First-principles data

Within r2SCAN+D3(BJ), TaWMoS6 (tantalum tungsten molybdenum sulfide) (P3m1, #156) is found to have a cell volume of 164.6 Å³ and a number of atoms in the cell of 9.